First-principles data

| Formula | Space group | Method | Result |
|---|---|---|---|
| tetragonal LuPO4 | P4/nbm | MACE-MPA-0 (machine-learned potential) | cell volume 127.2 Å³; number of formula units Z 2 |
| tetragonal Pd2LiBi | P4/mmm | GGA-PBEsol | cell volume 68.34 Å³; number of formula units Z 1 |
| rhombohedral Hf2Ga2C | R-3m | GGA-PBEsol | cell volume (hexagonal axes) 254.8 Å³; number of atoms in the cell 15; volume per atom 16.99 Å³ |
| tetragonal LaGaAl3 | I4mm | GGA-PBEsol | cell volume (10 atoms) 202.4 Å³ |
| Pt | - | GGA-PBE | cell volume 62.52 Å³; number of atoms in the cell 4; volume per atom 15.63 Å³ |
| Ti3TaNb2Mo3Al3 | Cmm2 | HSE | cell volume 390.8 Å³; number of atoms in the cell 24; volume per atom 16.28 Å³ |
| Zr3TaC4 | Pm-3m | r²SCAN | cell volume 99.92 Å³; number of atoms in the cell 8 |
| AgLiTa2O6 | Cmmm | MACE-MPA-0+D3(BJ) (machine-learned potential) | cell volume (20 atoms) 239.2 Å³ |
| hexagonal SrMg5 | P6/mmm | r²SCAN | cell volume (6 atoms) 167.1 Å³; volume per atom 27.86 Å³ |
| corundum-type Ti2O3 | R-3c | GGA-PBE | cell volume (hexagonal axes) 316.1 Å³; number of atoms in the cell 30 |
| La2Y2LuP5 | C2/m | GGA-PBEsol | cell volume (Z = 2) 471.1 Å³ |
| orthorhombic CsKTe3 | Cmc21 | r²SCAN+rVV10 | cell volume (Z = 4) 827.0 Å³; volume per atom 41.35 Å³ |
| monoclinic Pd3CuSb | P21/m | r²SCAN | cell volume 155.3 Å³; number of atoms in the cell 10 |
| Li15CrO8 | Cm | r²SCAN | cell volume (Z = 2) 386.4 Å³ |
| trigonal Hf6PtSn | P3 | PET-MAD-S 1.6 (machine-learned potential) | cell volume 492.8 Å³; number of formula units Z 3 |
| tetragonal TiNiRhIn | I-4m2 | r²SCAN | cell volume (Z = 2) 118.3 Å³ |
| orthorhombic TaVW2 | Immm | r²SCAN | cell volume 125.5 Å³; number of atoms in the cell 8 |
| monoclinic Cs2Pb2STe2 | C2/m | HSE | cell volume (Z = 2) 634.3 Å³ |
| K2AgNbS4 | Fddd | r²SCAN+rVV10 | cell volume 1724 Å³; number of formula units Z 8 |
| cubic ZnZr2Se4 | Fd-3m | r²SCAN | cell volume (Z = 8) 1328 Å³; volume per atom 23.71 Å³ |
| orthorhombic SrBi2SiO6 | Cmc21 | r²SCAN | cell volume 604.4 Å³; number of formula units Z 4 |
| cubic CsPbCl3 | - | GGA-PBEsol | cell volume 177.8 Å³; number of atoms in the cell 5 |
| hexagonal CoAl | P-6m2 | PET-OMat-S (machine-learned potential) | cell volume 24.58 Å³; number of atoms in the cell 2 |
| triclinic BaSn7P10 | P1 | GGA-PBEsol | cell volume 453.0 Å³; number of atoms in the cell 18; volume per atom 25.17 Å³ |